Task: estimate the DFT-r2SCAN result for ScGaAl [P-6m2].
Answer: mean Sc Bader volume 12.1 Å^3, mean Ga Bader volume 26.7 Å^3 and mean Al Bader volume 14.4 Å^3

Task: estimate the DFT-PBEsol result for SnSiGe₂ [Pmm2].
Answer: formation enthalpy 0.08 eV atom⁻¹

Q: What does MACE-MPA-0 (machine-learned potential) give for α-IrV [Cmmm] (remark: without LO-TO splitting)?
A: The top zone-centre optical mode is 268 cm^-1.

Q: What does r²SCAN+rVV10 give for AuLaSrTe₂Se [Cmcm]?
A: The incompressibility is 47 GPa.

Q: What does DFT-r2SCAN give for AlHo₂ [Pnma]?
A: The unscreened plasma energy of the conduction electrons is 2.55 eV, the smallest principal Drude plasma energy ħω_p is 2.23 eV, the first (lowest) plasmon energy is 13.29 eV, the negative of the ratio of the real to the imaginary part of the permittivity at 633 nm is 0.00, the fraction of incident sunlight absorbed by an opaque specimen is 43 % and the luminous transmittance of a 10 nm thick film is 26 %.

Q: What does DFT-r2SCAN give for AgPt₉Sc₂ [P4/mmm]?
A: The computed energy gap is 0.00 eV.

Task: estimate the DFT-PBEsol result for the (101) surface of ThP2S6 [P42/m] (11.3 Å film).
Answer: CBM depth below vacuum 4.43 eV

Measurements on ThK2F6 (phase not stated) find a refractive index of 1.488 (at 589 nm, middle principal value).
Task: estimate the r²SCAN shifted to the HSE06 gap result for β1-ThK₂F₆.
Answer: refractive index n (λ → ∞) 1.50, clamped-ion dielectric permittivity ε(∞) 2.24, index of refraction at 589 nm 1.50, zero-frequency electronic birefringence Δn(0) 0.003, birefringence value (Δn) at λ = 589 nm 0.003 and Abbe value 97

Q: What does r²SCAN+rVV10 give for In₂Ba₅Se₈ [Cmcm]?
A: The atomic volume is 34.1 Å³/atom.

Q: What does DFT-r2SCAN give for AlRhMn₆ [Amm2]?
A: The incompressibility is 102 GPa.

Task: estimate the r²SCAN+rVV10 result for the single-layer Bi₂Se₃/Cu₃Au(111) interface.
Answer: rigid work of separation 0.983 J/m2, monolayer–substrate separation 2.293 Å, contact work function 4.772 eV and VL shift on addition of the two-dimensional layer -0.132 eV

Q: What does r²SCAN+rVV10 give for AgBaSb₂ [P4/nmm]?
A: The Im ε_inter at ħω = 0.5 eV is 44, the Im ε_inter at ħω = 0.75 eV is 20, the Im ε_inter at ħω = 1 eV is 11, the Im ε_inter at ħω = 1.25 eV is 4.9, the Im ε_inter at ħω = 1.5 eV is 3.5 and the Im ε_inter at ħω = 2 eV is 3.3.

Q: What does r²SCAN+SOC give for holes in ZrBi₂CaO₆ [R3] (remark: The holes are so heavy that they may hop rather than move in bands, which the calculation assumes)?
A: The peak thermoelectric power factor per relaxation time at room temperature is 9.4 ×10¹⁰ W/(m K² s), the peak thermoelectric power factor per relaxation time at 600 K is 8.3 ×10¹⁰ W/(m K² s) and the peak thermoelectric power factor per relaxation time at 900 K is 8.7 ×10¹⁰ W/(m K² s).

Task: estimate the r²SCAN+rVV10 result for La8Bi3AsTe4 [R-3m].
Answer: La 5d PDOS per atom integrated over occupied states 2.1, La 4f PDOS per atom integrated over occupied states 0.2, lanthanum 4f band centre (filled states only, Fermi level at zero) -1.99 eV, Bi 6s PDOS per atom integrated over occupied states 1.5, bismuth 6s band centre (filled states only, Fermi level at zero) -10.88 eV and Bi 6p PDOS per atom integrated over occupied states 3.7

Q: What does r²SCAN+U+rVV10 give for Fe₂AgRbCl₈ [C2/m]?
A: The computed smallest direct band-gap energy Eg,dir is 1.75 eV.

Q: What does r²SCAN+rVV10 give for amorphous Ge₀.₃₃As₀.₃Sb₀.₀₆Te₀.₃₁ (remark: a learned potential made the glass; its conductivities tend to be high)?
A: The minimum thermal conductivity at room temperature (Cahill-Pohl model) is 0.35 W/(m·K), the Cahill-Pohl minimum thermal conductivity at high temperature is 0.35 W/(m·K), the longitudinal sound velocity vl is 2.81 km/s and the transverse elastic wave velocity is 1.58 km/s.

Q: What does PET-OMAD-S (machine-learned potential) give for BaZn2Bi2 [P-3m1]?
A: The lowest ω_opt(Γ) (< 0 if imaginary) is 26.84 cm^-1.

Q: What does DFT-r2SCAN give for Al₃GaPt₄Y₂ [P4̄m2]?
A: The incompressibility is 142 GPa.

Q: What does WC give for Sn₂PdCo [P3̄m1]?
A: The computed energy gap is 0.00 eV.

Task: estimate the r²SCAN+U result for the (010) CoCaSrF₇ surface [Pnma] (top layer F, then F and SrCaCoF₃, from the bulk band edges).
Answer: valence band maximum below the vacuum level 8.82 eV

Q: What does DFT-r2SCAN give for Bi₂SrO₆ [P3̄1m]?
A: The thermal pressure slope ∂Pth/∂T along a at room temperature is 1.9 MPa/K, the ∂Pb/∂T at constant strain at room temperature is 1.9 MPa/K and the temperature derivative of thermal pressure in the c direction at room temperature is 1.4 MPa/K.

Task: estimate the DFT-r2SCAN result for WRh3Zn2 [P4/mmm].
Answer: W 5d PDOS per atom integrated over occupied states 4.7, tungsten 5d band centre (filled states only, Fermi level at zero) -3.01 eV, Rh 4d PDOS per atom integrated over occupied states 8.5, rhodium 4d band centre (filled states only, Fermi level at zero) -2.59 eV, Zn 3d PDOS per atom integrated over occupied states 10 and zinc 3d band centre (filled states only, Fermi level at zero) -6.99 eV

Task: estimate the r²SCAN+U result for Ti₅Mn₃Y₃Ca₅O₂₄ [P1].
Answer: me* at 8° from [110] 1.2 m₀, me* at 10° from [11̄0] 2.4 m₀ and electron effective mass me* along the c direction 12 m₀

Q: What does DFT-PBEsol give for Al₁₀WMo [P321] (2/2 superlattice)?
A: The incompressibility is 130 GPa.

Task: estimate the DFT-r2SCAN result for Sr4Ga3Sn [Pmm2].
Answer: Sr-4d N(EF) per eV per Sr atom 0.49, Ga-4s N(EF) per eV per Ga atom 0.017, Ga-4p N(EF) per eV per Ga atom 0.71, Sn-5s N(EF) per eV per Sn atom 0.012 and Sn-5p N(EF) per eV per Sn atom 0.23

Task: estimate the DFT-r2SCAN result for Mg3Ir2Al [Fd-3m].
Answer: σ_abs/V for a small spherical nanoparticle in water at λ = 400–700 nm 15 μm²/μm³ and σ_abs/V for a small spherical nanoparticle in water at λ = 700–1350 nm 5.0 μm²/μm³

Q: What does DFT-r2SCAN give for YHOSe [P21/m] (-4.5% biaxial strain in the (001) plane, other dimensions held)?
A: The lowest ω_opt(Γ) (< 0 if imaginary) is 98.36 cm^-1.

Task: estimate the DFT-r2SCAN result for Sc3Mg2Zr [P4/mmm].
Answer: Im ε_inter at ħω = 0.5 eV 59, Im ε_inter at ħω = 0.75 eV 50, Im ε_inter at ħω = 1 eV 38, Im ε_inter at ħω = 1.25 eV 26, Im ε_inter at ħω = 1.5 eV 20 and Im ε_inter at ħω = 2 eV 16

Q: What does r²SCAN+U give for VMg₂O₃ [P3̄m1]?
A: The in-plane (ab) electron effective mass is 0.40 m₀ and the electron effective mass me* along the c direction is 0.40 m₀.

Task: estimate the DFT-HSE06 result for the Fᵢ-Hf_In complex in ZnGaInO₄ [P2/m] (ordered alloy phase) (remark: Hf_In–F_i(+2) can rearrange into a lower defect; the host may rearrange around Hf_In–F_i(+1); Hf_In–F_i can rearrange into a lower defect).
Answer: (+/2+) double donor level above the valence band 0.24 eV and (+/2+) double donor level below the conduction band 2.74 eV

Q: What does PET-OMat-S (machine-learned potential) give for InScCu₂S₃Te [P1]?
A: The formation enthalpy is -0.72 eV atom⁻¹.

Q: What does r²SCAN+rVV10 with HSE06 band edges give for an I4̄2d CdSnP₂(100)/I4̄2d CdGeAs₂(100) heterostructure, lattice match 3 (remark: not checked against measurements)?
A: The valence band lineup (CdSnP₂ measured from CdGeAs₂) is -0.48 eV and the conduction band lineup (CdSnP₂ measured from CdGeAs₂) is 0.27 eV.